| Crystal | Space group | Method | Result |
|---|---|---|---|
| C12H16N4NiO4S | C2/c, No. 15 | r2SCAN+rVV10 | second-order elastic constant C11 34.7 GPa; second-order elastic constant C12 12.7 GPa; second-order elastic constant C13 9.4 GPa; second-order elastic constant C22 35.6 GPa; second-order elastic constant C23 16.0 GPa; second-order elastic constant C33 31.5 GPa |
| Ti5Au2C3 | R-3m, No. 166 | r2SCAN | second-order elastic constant C11 311 GPa; second-order elastic constant C12 134 GPa; second-order elastic constant C13 102 GPa; second-order elastic constant C33 338 GPa; second-order elastic constant C44 56.6 GPa; second-order elastic constant C14 -0.8 GPa |
| Na4WO5 | P-1 | r2SCAN | second-order elastic constant C24 12.0 GPa; second-order elastic constant C25 -0.7 GPa; second-order elastic constant C26 5.2 GPa; second-order elastic constant C34 -5.8 GPa; second-order elastic constant C35 8.9 GPa; second-order elastic constant C36 6.5 GPa |
| LaMgRhSi2 | I-4m2, No. 119 | r2SCAN | second-order elastic constant C11 165 GPa; second-order elastic constant C12 84.0 GPa; second-order elastic constant C13 72.6 GPa; second-order elastic constant C33 190 GPa; second-order elastic constant C44 78.0 GPa; second-order elastic constant C66 69.7 GPa |
| Y2Pt3Si | R-3m, No. 166 | r2SCAN | second-order elastic constant C11 300 GPa; second-order elastic constant C12 95.3 GPa; second-order elastic constant C13 101 GPa; second-order elastic constant C33 295 GPa; second-order elastic constant C44 54.0 GPa; second-order elastic constant C14 -5.7 GPa |
| TlCuTiTe3 | P21/m | r2SCAN+rVV10 | second-order elastic constant C46 -2.5 GPa |
| CeNiSn | Pnma | r2SCAN | second-order elastic constant C11 118 GPa; second-order elastic constant C12 37.6 GPa; second-order elastic constant C13 64.2 GPa; second-order elastic constant C22 125 GPa; second-order elastic constant C23 66.1 GPa; second-order elastic constant C33 78.0 GPa |
| Ti10Sb6P | P-31m | r2SCAN | second-order elastic constant C11 234 GPa; second-order elastic constant C12 90.5 GPa; second-order elastic constant C13 62.4 GPa; second-order elastic constant C33 236 GPa; second-order elastic constant C44 60.1 GPa; second-order elastic constant C15 13.8 GPa |
| Tb3ReB7 | Cmcm | r2SCAN | second-order elastic constant C44 158 GPa; second-order elastic constant C55 170 GPa; second-order elastic constant C66 133 GPa |
| MgVTeO6 | P-31c, No. 163 | r2SCAN | second-order elastic constant C11 292 GPa; second-order elastic constant C12 127 GPa; second-order elastic constant C13 59.7 GPa; second-order elastic constant C33 159 GPa; second-order elastic constant C44 54.8 GPa; second-order elastic constant C15 -4.0 GPa |
| YSnF7 | P21, No. 4 | r2SCAN | second-order elastic constant C44 31.0 GPa; second-order elastic constant C55 27.5 GPa; second-order elastic constant C66 80.6 GPa; second-order elastic constant C15 12.7 GPa; second-order elastic constant C25 20.0 GPa; second-order elastic constant C35 -3.9 GPa |
| Sc5Mo2 | I4/mmm, No. 139 | r2SCAN | second-order elastic constant C11 184 GPa; second-order elastic constant C12 24.8 GPa; second-order elastic constant C13 49.6 GPa; second-order elastic constant C33 105 GPa; second-order elastic constant C44 50.1 GPa; second-order elastic constant C66 26.7 GPa |
| Ba6Ca | R-3m, No. 166 | r2SCAN | second-order elastic constant C11 20.3 GPa; second-order elastic constant C12 4.3 GPa; second-order elastic constant C13 2.8 GPa; second-order elastic constant C33 22.2 GPa; second-order elastic constant C44 5.5 GPa; second-order elastic constant C14 3.2 GPa |
| LaMgAgZn | F-43m, No. 216 | r2SCAN | second-order elastic constant C11 87.1 GPa; second-order elastic constant C12 44.4 GPa; second-order elastic constant C44 19.9 GPa |
| Er2RuIn | P4/mmm | r2SCAN | second-order elastic constant C11 171 GPa; second-order elastic constant C12 42.3 GPa; second-order elastic constant C13 69.1 GPa; second-order elastic constant C33 95.2 GPa; second-order elastic constant C44 54.0 GPa; second-order elastic constant C66 42.3 GPa |
| MnAs4 | C2/m, No. 12 | r2SCAN | second-order elastic constant C11 88.8 GPa; second-order elastic constant C12 21.9 GPa; second-order elastic constant C13 17.9 GPa; second-order elastic constant C22 66.0 GPa; second-order elastic constant C23 31.5 GPa; second-order elastic constant C33 83.3 GPa |
| Sr3MoO6 | C2/m, No. 12 | r2SCAN | second-order elastic constant C44 60.3 GPa; second-order elastic constant C55 56.3 GPa; second-order elastic constant C66 9.4 GPa; second-order elastic constant C15 5.5 GPa; second-order elastic constant C25 -10.5 GPa; second-order elastic constant C35 -25.7 GPa |
| Ba2MgZrSe5 | Cmc21 | r2SCAN+rVV10 | second-order elastic constant C11 89.2 GPa; second-order elastic constant C12 25.0 GPa; second-order elastic constant C13 32.1 GPa; second-order elastic constant C22 56.9 GPa; second-order elastic constant C23 30.1 GPa; second-order elastic constant C33 59.1 GPa |
| Mn2Pt5Zn | Pbam | r2SCAN | second-order elastic constant C44 110 GPa; second-order elastic constant C55 111 GPa; second-order elastic constant C66 50.7 GPa |
| YAlS3 | R-3 | r2SCAN | second-order elastic constant C11 140 GPa; second-order elastic constant C12 73.0 GPa; second-order elastic constant C13 57.0 GPa; second-order elastic constant C33 136 GPa; second-order elastic constant C44 43.7 GPa; second-order elastic constant C14 -1.2 GPa |
| Mg4Pt2In5 | P2/m, No. 10 | r2SCAN | second-order elastic constant C46 3.5 GPa |
| Ag2Nb2(P2O7)3 | P63/m, No. 176 | r2SCAN | second-order elastic constant C11 45.5 GPa; second-order elastic constant C12 14.7 GPa; second-order elastic constant C13 14.9 GPa; second-order elastic constant C33 104 GPa; second-order elastic constant C44 27.7 GPa |
| Ba2AlH7 | C2/c, No. 15 | r2SCAN | second-order elastic constant C44 20.4 GPa; second-order elastic constant C55 24.1 GPa; second-order elastic constant C66 20.2 GPa; second-order elastic constant C15 -3.0 GPa; second-order elastic constant C25 -0.8 GPa; second-order elastic constant C35 6.8 GPa |
| Sc2MgZrN | P4/mmm, No. 123 | r2SCAN | second-order elastic constant C11 193 GPa; second-order elastic constant C12 60.2 GPa; second-order elastic constant C13 58.5 GPa; second-order elastic constant C33 245 GPa; second-order elastic constant C44 84.9 GPa; second-order elastic constant C66 87.9 GPa |
| MgTiPdIn | P4mm | r2SCAN | second-order elastic constant C11 134 GPa; second-order elastic constant C12 63.7 GPa; second-order elastic constant C13 69.2 GPa; second-order elastic constant C33 109 GPa; second-order elastic constant C44 53.3 GPa; second-order elastic constant C66 45.6 GPa |
| PdAuZn2 | P4/mmm | r2SCAN | second-order elastic constant C11 199 GPa; second-order elastic constant C12 99.8 GPa; second-order elastic constant C13 145 GPa; second-order elastic constant C33 154 GPa; second-order elastic constant C44 69.2 GPa; second-order elastic constant C66 14.4 GPa |
| Sr4Al6O12S | I-43m, No. 217 | r2SCAN | second-order elastic constant C11 123 GPa; second-order elastic constant C12 72.3 GPa; second-order elastic constant C44 38.9 GPa |
| La6ScIn5 | P2/m | r2SCAN | second-order elastic constant C44 29.1 GPa; second-order elastic constant C55 12.9 GPa; second-order elastic constant C66 29.0 GPa; second-order elastic constant C15 -1.9 GPa; second-order elastic constant C25 6.2 GPa; second-order elastic constant C35 7.8 GPa |
| Au3O2(CO3)2 | P21/c, No. 14 | r2SCAN | second-order elastic constant C44 30.4 GPa; second-order elastic constant C55 24.8 GPa; second-order elastic constant C66 27.5 GPa; second-order elastic constant C15 13.5 GPa; second-order elastic constant C25 10.8 GPa; second-order elastic constant C35 5.9 GPa |
| BiGaO3 | R-3 | r2SCAN+rVV10 | second-order elastic constant C15 7.9 GPa |
| C10H8N2O4Zn | P-1, No. 2 | r2SCAN+rVV10 | second-order elastic constant C24 8.1 GPa; second-order elastic constant C25 -0.7 GPa; second-order elastic constant C26 0.7 GPa; second-order elastic constant C34 -8.4 GPa; second-order elastic constant C35 2.6 GPa; second-order elastic constant C36 -1.9 GPa |
| WPt3 | Pmmn, No. 59 | r2SCAN | second-order elastic constant C11 503 GPa; second-order elastic constant C12 192 GPa; second-order elastic constant C13 216 GPa; second-order elastic constant C22 525 GPa; second-order elastic constant C23 218 GPa; second-order elastic constant C33 481 GPa |